{"compound": "hexagonal B10H10Li2", "space_group": "P6_422", "system": "conduction electrons", "method": "HSE06+SOC", "thermoelectric power at 600 K and a carrier density of 1e+18 cm⁻³ [uV/K]": -709, "thermoelectric power at 600 K and a carrier density of 1e+19 cm⁻³ [uV/K]": -511, "thermoelectric power at 600 K and a carrier density of 1e+20 cm⁻³ [uV/K]": -313, "thermoelectric power at 600 K and a carrier density of 1e+21 cm⁻³ [uV/K]": -120}
{"compound": "monoclinic Al2Cu2Se3Te", "space_group": "C2", "method": "DFT (r2SCAN)", "lattice contribution to the thermal conductivity at 300 K, maximized over direction (Boltzmann equation, r2SCAN functional) [W/(m K)]": 6.13}
{"compound": "orthorhombic AgLuSe2", "space_group": "P2_12_12_1", "system": "at T = 300 K", "method": "DFT (r2SCAN)", "Λ_median of heat-carrying phonons [nm]": 26, "median group velocity vg of the heat carriers [km s⁻¹]": 1.6, "median lifetime of heat-carrying phonons [ps]": 17}
{"compound": "monoclinic BaF6Ge2", "space_group": "C2/c", "system": "(110) slab, F termination above Ba, from the bulk band edges", "method": "hybrid DFT (HSE06)", "E_vac − E_CBM [eV]": 0.8}
{"compound": "Rh(001)/β-YF3-structured YF3(010) interface", "method": "r2SCAN+rVV10 with HSE06 band edges", "n-SBH [eV]": 4.10}
{"compound": "trigonal IrNiO6Sr", "space_group": "P312", "method": "r2SCAN+U", "bulk/shear modulus ratio": 2.32, "longitudinal elastic wave velocity (vl) [km s⁻¹]": 5.36, "transverse speed of sound [km s⁻¹]": 2.81, "mean sound velocity vm [km s⁻¹]": 3.14, "θ_Debye [K]": 396, "κph,min [W/(m K)]": 1.1}
{"compound": "SrCaHf2O6", "space_group": "Pmc21", "method": "DFT (r2SCAN)", "r2SCAN-calculated ε_inf": 4.09}
{"compound": "Sc5Pt3", "space_group": "P63/mcm", "method": "DFT (r2SCAN)", "ε2^inter(0.5 eV)": 84, "ε2^inter(0.75 eV)": 60, "ε2^inter(1 eV)": 33, "ε2^inter(1.25 eV)": 27, "ε2^inter(1.5 eV)": 32, "ε2^inter(2 eV)": 18}